Calculated properties

CH8BeF4LiNO in P21/c, #14 by r2SCAN+rVV10 → phonon entropy at 50 K 22 J/(mol K), phonon entropy at 100 K 71 J/(mol K), phonon entropy at 200 K 160 J/(mol K), phonon entropy at 298 K 233 J/(mol K), phonon entropy at 600 K 405 J/(mol K), phonon entropy at 1000 K 563 J/(mol K)
Ti$_{3}$AlC$_{2}$ in P6$_{3}$/mmc by r2SCAN → phonon entropy at 50 K 1.8 J/(mol K), phonon entropy at 100 K 15.0 J/(mol K), phonon entropy at 200 K 56.4 J/(mol K), phonon entropy at 298 K 96.0 J/(mol K), phonon entropy at 600 K 184.2 J/(mol K), phonon entropy at 1000 K 256.8 J/(mol K)
LaMg$_{2}$VN$_{4}$ in Pmn2$_{1}$ by r2SCAN → phonon entropy at 50 K 10.4 J/(mol K), phonon entropy at 100 K 34.4 J/(mol K), phonon entropy at 200 K 92.0 J/(mol K), phonon entropy at 298 K 144.0 J/(mol K), phonon entropy at 600 K 260.8 J/(mol K), phonon entropy at 1000 K 357.6 J/(mol K)
LiHo3Ge2O8F2 in C2/c by r2SCAN → phonon entropy at 50 K 24 J/(mol K), phonon entropy at 100 K 88 J/(mol K), phonon entropy at 200 K 222 J/(mol K), phonon entropy at 298 K 334 J/(mol K), phonon entropy at 600 K 574 J/(mol K), phonon entropy at 1000 K 770 J/(mol K)
La3AlO6 in Cmc21 by r2SCAN → phonon entropy at 50 K 17 J/(mol K), phonon entropy at 100 K 60 J/(mol K), phonon entropy at 200 K 150 J/(mol K), phonon entropy at 298 K 223 J/(mol K), phonon entropy at 600 K 377 J/(mol K), phonon entropy at 1000 K 499 J/(mol K)
SnP$_{2}$O$_{6}$F$_{2}$ in P-3 by r2SCAN+rVV10 → phonon entropy at 50 K 14 J/(mol K), phonon entropy at 100 K 51 J/(mol K), phonon entropy at 200 K 123 J/(mol K), phonon entropy at 298 K 187 J/(mol K), phonon entropy at 600 K 332 J/(mol K), phonon entropy at 1000 K 459 J/(mol K)
C5H5ClCuN2O3 in C2/c by r2SCAN+rVV10 → phonon entropy at 50 K 24 J/(mol K), phonon entropy at 100 K 68 J/(mol K), phonon entropy at 200 K 151 J/(mol K), phonon entropy at 298 K 221 J/(mol K), phonon entropy at 600 K 393 J/(mol K), phonon entropy at 1000 K 556 J/(mol K)
YFe$_{2}$Ge$_{2}$ in I4/mmm by r2SCAN → phonon entropy at 50 K 12.5 J/(mol K), phonon entropy at 100 K 48.0 J/(mol K), phonon entropy at 200 K 112.5 J/(mol K), phonon entropy at 298 K 157.5 J/(mol K), phonon entropy at 600 K 241.5 J/(mol K), phonon entropy at 1000 K 304.5 J/(mol K)